DFT results

Nb3SbS6 (P-1); r2SCAN+rVV10 (remark: the magnetic order is undecided); largest atomic magnetic moment 0.24 μB; volume magnetization μ0M 0.00 T; absolute value of the spin polarization at EF 0.00 %
Sr₂FeN₂ (P1̄); r2SCAN (remark: the magnetic order is undecided); largest atomic magnetic moment 2.62 μB; volume magnetization μ0M 0.05 T; magnetic energy difference ΔE = E_other − EFM (lowest-energy other order) -193.8 meV per magnetic atom
NiS (P63/mmc); r2SCAN; largest atomic magnetic moment 1.22 μB; volume magnetization μ0M 0.00 T; magnetic energy difference ΔE = E_other − EFM (lowest-energy other order) -268 meV per magnetic atom [measured: NiS (phase not stated): ordered moment = 1.7 μB (for Ni, antiferromagnetic phase, absolute moment)]
Sr₂Cu(PO₄)₂ (C2/m); r2SCAN+U; largest atomic magnetic moment 0.72 μB; volume magnetization μ0M 0.00 T; magnetic energy difference ΔE = E_other − EFM (lowest-energy other order) -10.9 meV per magnetic atom
o-triiron boride; r2SCAN; largest atomic magnetic moment 2.68 μB; volume magnetization μ0M 2.11 T; absolute value of the spin polarization at EF 21 %; magnetic energy difference ΔE = E_other − EFM (lowest-energy other order) 219 meV per magnetic atom [measured: Fe3B (tetragonal, I-4): saturation magnetisation = 1.62 T (298 K)]
Fe₃SnO₅F₃ (Pm); r2SCAN+U; largest atomic magnetic moment 3.98 μB; volume magnetization μ0M 0.43 T; magnetic energy difference ΔE = E_other − EFM (lowest-energy other order) -143 meV per magnetic atom
HfMnSb₂ (P3̄m1); PBEsol; largest atomic magnetic moment 3.07 μB; volume magnetization μ0M 0.44 T; absolute value of the spin polarization at EF 2 %; magnetic energy difference ΔE = E_other − EFM (lowest-energy other order) 9 meV per magnetic atom
Sc₂MnCo₃ (P6₃/mmc); rev-vdW-DF2 (remark: the magnetic order is undecided); largest atomic magnetic moment 1.74 μB; volume magnetization μ0M 0.29 T; absolute value of the spin polarization at EF 22 %; magnetic energy difference ΔE = E_other − EFM (lowest-energy other order) 4 meV per magnetic atom
Y-123 (yttrium barium copper oxide); r2SCAN; largest atomic magnetic moment 0.40 μB; volume magnetization μ0M 0.00 T; absolute value of the spin polarization at EF 0.00 %; magnetic energy difference ΔE = E_other − EFM (lowest-energy other order) -26 meV per magnetic atom
CoHf₂O₅ (P6₃/mmc); r2SCAN+U; largest atomic magnetic moment 2.53 μB; volume magnetization μ0M 0.00 T; magnetic energy difference ΔE = E_other − EFM (lowest-energy other order) -46 meV per magnetic atom
Fe2O3 (Cmc21); r2SCAN+U; largest atomic magnetic moment 3.63 μB; volume magnetization μ0M 0.00 T; magnetic energy difference ΔE = E_other − EFM (lowest-energy other order) -334 meV per magnetic atom [measured: Fe2O3 (α, corundum, R-3c): ordered moment = 5 μB (for Fe); Fe2O3 (γ): saturation magnetisation = 0.524 T (298 K)]
MgNiO₂ (Pnnm); r2SCAN+U; largest atomic magnetic moment 1.65 μB; volume magnetization μ0M 0.00 T; magnetic energy difference ΔE = E_other − EFM (lowest-energy other order) -59.4 meV per magnetic atom
CoSnF7 (P-1); r2SCAN+U+rVV10; largest atomic magnetic moment 2.98 μB
rhombohedral LaCuO₃; r2SCAN+rVV10; largest atomic magnetic moment 0.71 μB; volume magnetization μ0M 0.00 T; magnetic energy difference ΔE = E_other − EFM (lowest-energy other order) -88 meV per magnetic atom
UPdGe (Pnma); r2SCAN; largest atomic magnetic moment 2.38 μB; volume magnetization μ0M 0.00 T; absolute value of the spin polarization at EF 0.00 %; magnetic energy difference ΔE = E_other − EFM (lowest-energy other order) -56 meV per magnetic atom
vanadium arsenide (Cmcm); r2SCAN; largest atomic magnetic moment 1.56 μB; volume magnetization μ0M 0.00 T; absolute value of the spin polarization at EF 0.00 %; magnetic energy difference ΔE = E_other − EFM (lowest-energy other order) -92 meV per magnetic atom